Computed values

potassium zinc palladium oxide (K₂Zn₂PdO₄) in P4₂/m | a learned potential, on slabs that it relaxed and DFT didn't | ⟨γ⟩_Wulff (MLIP-relaxed slabs, not DFT-relaxed): 0.64 J/m^2 | percentage area of the dominant form in the equilibrium habit, from slabs optimised with a machine-learned interatomic potential and not DFT: 57 % | Wulff shape flatness (MLIP-relaxed slabs, no DFT relaxation): 1 | elongation of the Wulff polyhedron based on surface slabs relaxed by a machine-learned force field instead of DFT: 1.6 | equilibrium morphology sphericity (slabs optimised by ML potential, not by DFT): 0.88